When a sheet of InGaSe2 (P63mc) (3 layers) is calculated with PBE+D3(BJ), the energy of cleavage is 0.30 J m⁻².

We ran r²SCAN on hexagonal CaMgSi$_2$Zn$_2$ (P$\bar{6}$m2, no. 187) and found that its volume per atom is 18.6 Å^3/atom.